DFT results

When electrons in Al2SeO6 (space group Pnnm) is calculated with r2SCAN with spin–orbit coupling, the Seebeck coefficient α for a doping density of 1e+18/cm³ at 300 K is -451 uV/K, the Seebeck coefficient α for a doping density of 1e+19/cm³ at 300 K is -257 uV/K, the Seebeck coefficient α for a doping density of 1e+20/cm³ at 300 K is -97 uV/K and the Seebeck coefficient α for a doping density of 1e+21/cm³ at 300 K is -80 uV/K.
When electrons in Ba3SrSi8O8N8 (space group P1) is calculated with HSE06 with spin–orbit coupling, the Seebeck coefficient α for a doping density of 1e+18/cm³ at 300 K is -521 uV/K, the Seebeck coefficient α for a doping density of 1e+19/cm³ at 300 K is -322 uV/K, the Seebeck coefficient α for a doping density of 1e+20/cm³ at 300 K is -128 uV/K and the Seebeck coefficient α for a doping density of 1e+21/cm³ at 300 K is -16 uV/K.